Calculated properties

Compound  Space group  Method  Result
Rb3AuSn4  Pmmn  r2SCAN  hole effective mass along the c axis 0.19 m₀; effective hole mass parallel to a 0.98 m₀
Fm-3m NaBr(110) on I4/mmm Tb2O2Te(103)  -  r2SCAN+rVV10  ideal work of separation 0.452 J/m^2; closest atomic contact across the interface 2.37 Å; interface dipole Δ -0.632 eV